DFT results

1. CuGa2LiS2Se2 in C2: PET-OMat-S (machine-learned potential) cell volume 339.0 Å³, number of atoms in the cell 16
2. Ta3C2N in R32: LAK cell volume (hexagonal axes, Z = 3) 207.4 Å³, volume per atom 11.52 Å³